Simulation summary

compound & symmetry & system & functional & remark & result \\
\hline
AsAuBa₂ & Fm-3m & holes & r2SCAN+SOC & The undoped crystal's own electrons and holes change the coefficient by 10 μV/K or more up to 10¹⁸ per cm³ at 600 K and up to 10¹⁹ at 900 K, and the second set's often at heavier doping and lower temperature too. Those values hang on the gap, and on giving electrons and holes the same relaxation time. r2SCAN usually makes a gap too narrow. HSE06 gives these bands a gap of 0.86 eV & S (300 K, doping 1e+18 cm⁻³) 541 μV/K; S (300 K, doping 1e+19 cm⁻³) 345 μV/K; S (300 K, doping 1e+20 cm⁻³) 167 μV/K; S (300 K, doping 1e+21 cm⁻³) 82 μV/K \\
ytterbium tetraboride (YbB₄) & P4/mbm & - & r2SCAN & - & density of states at the Fermi level 0.47 per eV per atom \\